At the r²SCAN level, tetragonal KCuF4 in I4/mcm shows a volume of 15.3 Å3/atom.

At the LDA level, cubic FeTiTe in F-43m (compare: mixture) shows a DFT-LDA atomic volume of 15.90 Å3/atom and a formation energy in the local density approximation of -0.613 eV per atom.

At the HSE06@PBE level, trigonal BaMg2Sb2 in P-3m1 shows a calculated lowest direct band-gap energy E_dir of 2.176 eV.

According to r²SCAN, rhombohedral Re2TcRh2 in R3m has a mass density of 15.83 g/cm³, an E_coh of 6.55 eV per atom and a density of states at the Fermi level of 0.78 per eV per atom.